Simulation summary

r2SCAN+U, scaled to measurement run on MgGa2GeN4 (Pmn21) finished: Mn²⁺ luminescence energy from r2SCAN+U = 2.24 eV
r2SCAN+U, scaled to measurement run on SrCdB8O14 (Pm), ion: Mn2+, site: Cd finished: Mn²⁺ luminescence energy from r2SCAN+U = 2.37 eV
r2SCAN+U, scaled to measurement run on KAg3Zn2Cl8 (Pmn21) finished: Mn²⁺ luminescence energy from r2SCAN+U = 2.36 eV
r2SCAN+U, scaled to measurement run on wurtzite-derived ZnTiN2 finished: Mn²⁺ luminescence energy from r2SCAN+U = 2.22 eV
r2SCAN+U, scaled to measurement run on CaSnTeO6 (P-31c) finished: Mn²⁺ luminescence energy from r2SCAN+U = 2.43 eV